* Zn2AgB (space group R3m): PET-OMat-S (machine-learned potential) unit-cell volume (hexagonal axes) 165.1 Å³, number of formula units Z 3
* Ba2PdO2Cl2 (space group I4/mmm): HSEsol unit-cell volume 277.6 Å³, number of atoms in the cell 14, volume per atom 19.83 Å³
* kesterite Cu2ZnSnSe4: PET-MAD-S 1.6 (machine-learned potential) unit-cell volume (Z = 2) 371.1 Å³, volume per atom 23.19 Å³
* zinc-blende BeSe (space group F-43m): r2SCAN unit-cell volume (8 atoms) 138.0 Å³
* tolovkite (IrSbS): r2SCAN unit-cell volume (Z = 4) 223.9 Å³
* Y2Cu3In5 (space group Ibam): r2SCAN unit-cell volume (Z = 4) 847.6 Å³, volume per atom 21.19 Å³
* KFeIr2O8 (space group P2/c): r2SCAN+U unit-cell volume 303.1 Å³, number of formula units Z 2
* Zn2NiSeO6 (space group C2/c): r2SCAN+U unit-cell volume 420.8 Å³, number of formula units Z 4, volume per atom 10.52 Å³
* Li2BaS2 (space group I4/mmm): r2SCAN unit-cell volume (10 atoms) 203.6 Å³
* rock-salt ZrC: r2SCAN+rVV10 unit-cell volume 104.0 Å³, number of formula units Z 4
* Sr2CN2F2 (space group P-3m1): PBEsol unit-cell volume (7 atoms) 115.4 Å³
* Zn2Ge3O8 (space group C2/m): MACE-MPA-0 (machine-learned potential) unit-cell volume (26 atoms) 283.2 Å³
* alpha-ThSi2-type LaSi2: PBEsol unit-cell volume 252.1 Å³, number of formula units Z 4
* BaCaIrZn6 (space group P3m1): PET-OMat-S (machine-learned potential) unit-cell volume 185.5 Å³, number of formula units Z 1
* PbSiO3 (space group Cm): LDA unit-cell volume (20 atoms) 276.6 Å³
* SrCF (space group C2/m): r2SCAN unit-cell volume 212.4 Å³, number of atoms in the cell 12
* AgCuPdSn (space group Pmn21): AM05 unit-cell volume 127.9 Å³, number of formula units Z 2
* monoclinic CoGe (space group C2/m): PET-OMat-S (machine-learned potential) unit-cell volume (16 atoms) 214.3 Å³
* Hf2Ti2O (space group P-3m1): MACE-MPA-0 (machine-learned potential) unit-cell volume (5 atoms) 81.69 Å³, volume per atom 16.34 Å³
* Ti2Ge (space group I4/mcm): rev-vdW-DF2 unit-cell volume (Z = 4) 195.0 Å³, volume per atom 16.25 Å³
* cubic LaCuO3: r2SCAN+U unit-cell volume 56.85 Å³, number of formula units Z 1
* HfZr3GeSi (space group C2): r2SCAN unit-cell volume 234.1 Å³, number of atoms in the cell 12
* InAl3P2As2 (space group Amm2): PET-MAD-S 1.6 (machine-learned potential) unit-cell volume 367.4 Å³, number of formula units Z 2
* AlNiBN (space group P4/nmm): r2SCAN unit-cell volume (Z = 2) 74.00 Å³